First-principles data

When Cr₂SbAsO₆ (space group R3, no. 146) (transition: Curie) is calculated with r2SCAN+rVV10 fit to orders, Monte Carlo, the Curie temperature from exchange parameters fitted to energies of magnetic configurations is 158 K.

We ran r2SCAN+U fit to orders, Monte Carlo on VO₂ (space group Pmn2₁, no. 31) (transition: Curie) and found that its Curie temperature from exchange parameters fitted to energies of magnetic configurations is 114 K.

We ran r2SCAN+U fit to orders, Monte Carlo on FeOCl (space group Cm, no. 8) (transition: Curie) and found that its Curie temperature from exchange parameters fitted to energies of magnetic configurations is 239 K.

We ran r2SCAN+U fit to orders, Monte Carlo on MnAs2O5 (space group P1) (transition: Curie) and found that its Curie temperature from exchange parameters fitted to energies of magnetic configurations is 91 K.

We ran r2SCAN+U+rVV10 fit to orders, Monte Carlo on rhombohedral CrCl₃ (space group R3̄, no. 148) and found that its Curie temperature from exchange parameters fitted to energies of magnetic configurations is 34 K. When CrCl3 (phase not stated) is measured, the Curie temperature is 13 K (monolayer).

When CrTeI (space group I4₁md, no. 109) (transition: Curie) is calculated with r2SCAN+rVV10 fit to orders, Monte Carlo, the Curie temperature from exchange parameters fitted to energies of magnetic configurations is 278 K.

When V₂F₅ (space group C2/c, no. 15) is calculated with r2SCAN+U fit to orders, Monte Carlo, the Curie temperature from exchange parameters fitted to energies of magnetic configurations is 59 K.

When CrWI₆ (space group R3, no. 146) is calculated with r2SCAN+rVV10 fit to orders, Monte Carlo, the Curie temperature from exchange parameters fitted to energies of magnetic configurations is 142 K.

When CoMnPdF₆ (space group P312, no. 149) (transition: Curie) is calculated with r2SCAN+U fit to orders, Monte Carlo, the Curie temperature from exchange parameters fitted to energies of magnetic configurations is 213 K.